formula & functional & unit cell volume (16 atoms) [Å³] & volume per atom [Å³] \\
\hline
α-CuInSe$_2$ & r2SCANh & 391.7 & 24.48 \\